Calculations on chalcopyrite AgInS2 (I-42d) (+2% uniaxial strain along [100], other dimensions held) with DFT-HSE06 yield a lowest Γ-point phonon frequency excluding acoustic modes (imaginary reported as negative) of 40.11 cm⁻¹.
With rVV10, we obtain for trigonal Hf₃PtS₃Se₅ (No. 156) (under biaxial strain of -1% in the (0001) plane) a lowest Γ-point phonon frequency excluding acoustic modes (imaginary reported as negative) of 16.52 cm⁻¹.
Calculations on rhombohedral ordered Sc₀.₆Al₀.₄N (No. 166) (under biaxial strain of +2% in the (0001) plane) with DFT-PBEsol yield a lowest Γ-point phonon frequency excluding acoustic modes (imaginary reported as negative) of 117.1 cm⁻¹.
Calculations on Sr2NCl (P63/mmc) with DFT-PBEsol yield a lowest Γ-point phonon frequency excluding acoustic modes (imaginary reported as negative) of 42.10 cm⁻¹, a lattice thermal conductivity at 300 K, averaged over x, y and z of 3.741 W/m-K, a lattice contribution to the thermal conductivity normal to the c axis at 300 K of 4.690 W/m-K, a c-axis component of the lattice thermal conductivity tensor at 300 K of 1.844 W/m-K and an average lattice thermal conductivity of the isotopically pure crystal at 300 K of 3.800 W/m-K.
With DFT-r2SCAN, we obtain for trigonal Hf₃TaBi₂P₂ (No. 156) a lowest Γ-point phonon frequency excluding acoustic modes (imaginary reported as negative) of 67.26 cm⁻¹.
Calculations on orthorhombic Ba₂Sr₃Pd (No. 71) (-2.4% equibiaxial strain in (001), other strain components zero) with PET-OMAD-S (machine-learned potential) yield a lowest Γ-point phonon frequency excluding acoustic modes (imaginary reported as negative) of 26.05 cm⁻¹.
Calculations on WSnS2Se2 (P-3m1) with r2SCAN+rVV10 yield a lowest Γ-point phonon frequency excluding acoustic modes (imaginary reported as negative) of 25.83 cm⁻¹.
Experimentally, unstrained SiC (4H, P63mc) has a thermal conductivity of 345 W/(m K) (single crystal, along c, 300 K, semi-insulating). Experimentally, unstrained SiC (6H, P63mc) has a thermal conductivity of 4.9 W/(cm K), or 490 W/(m K) (300 K) and a thermal conductivity of 4.9 W/(cm K) (in the basal plane, 298 K). With DFT-PBEsol, we obtain for 2H-silicon carbide (No. 186) (uniaxially strained by +0.5% along [112̄0]) a lowest Γ-point phonon frequency excluding acoustic modes (imaginary reported as negative) of 253.2 cm⁻¹, a lattice thermal conductivity at 300 K, averaged over x, y and z of 479.2 W/m-K, a lattice contribution to the thermal conductivity normal to the c axis at 300 K of 504.2 W/m-K, a c-axis component of the lattice thermal conductivity tensor at 300 K of 429.2 W/m-K and an average lattice thermal conductivity of the isotopically pure crystal at 300 K of 540.9 W/m-K.
With rVV10, we obtain for Mo3TaSe6Te2 (P2/m) a lowest Γ-point phonon frequency excluding acoustic modes (imaginary reported as negative) of -206.8 cm⁻¹.
Calculations on fluorite-type PtSn₂ with DFT-PBEsol yield a lowest Γ-point phonon frequency excluding acoustic modes (imaginary reported as negative) of 131.6 cm⁻¹.
With PET-MAD-S 1.6 (machine-learned potential), we obtain for tetragonal CsIn₂ClBr₂ (No. 139) a lowest Γ-point phonon frequency excluding acoustic modes (imaginary reported as negative) of -44.55 cm⁻¹.
Calculations on hexagonal scandium monotelluride (ScTe) (No. 194) (under biaxial strain of +0.8% in the (0001) plane) with DFT-PBEsol yield a lowest Γ-point phonon frequency excluding acoustic modes (imaginary reported as negative) of 77.00 cm⁻¹.
With PET-OMat-S (machine-learned potential), we obtain for Sr2CaO3 (P-3m1) (+1% biaxial strain in the (0001) plane) a lowest Γ-point phonon frequency excluding acoustic modes (imaginary reported as negative) of 91.92 cm⁻¹, a lattice thermal conductivity at 300 K, averaged over x, y and z of 5.223 W/m-K, a lattice contribution to the thermal conductivity normal to the c axis at 300 K of 5.123 W/m-K, a c-axis component of the lattice thermal conductivity tensor at 300 K of 5.424 W/m-K and an average lattice thermal conductivity of the isotopically pure crystal at 300 K of 5.237 W/m-K.
With MACE-MPA-0 (machine-learned potential), we obtain for tetragonal Mo₇Ag (No. 123) a lowest Γ-point phonon frequency excluding acoustic modes (imaginary reported as negative) of 89.14 cm⁻¹.
Calculations on Fe4Al3Ge (P4/mmm) with PET-OMat-S (machine-learned potential) yield a lowest Γ-point phonon frequency excluding acoustic modes (imaginary reported as negative) of 115.2 cm⁻¹.
With DFT-PBEsol, we obtain for cubic CaAgAs (No. 216) a lowest Γ-point phonon frequency excluding acoustic modes (imaginary reported as negative) of 128.6 cm⁻¹.